Simulation summary

InNbTa<sub>2</sub> [P4/mmm, No. 123] | MACE-MPA-0 (machine-learned potential) | elastic constant C44: 79.25 GPa | Poisson's ratio (Hill average): 0.339 | longitudinal speed of sound in a polycrystal: 4.383 km/s | transverse speed of sound in a polycrystal: 2.165 km/s | elastic Debye temperature: 271.5 K
Nb<sub>2</sub>TaHfN<sub>4</sub> [P4mm, No. 99] | PET-OMat-S (machine-learned potential) | elastic constant C44: 54.53 GPa | Poisson's ratio (Hill average): 0.333 | longitudinal speed of sound in a polycrystal: 6.205 km/s | transverse speed of sound in a polycrystal: 3.104 km/s | elastic Debye temperature: 464.2 K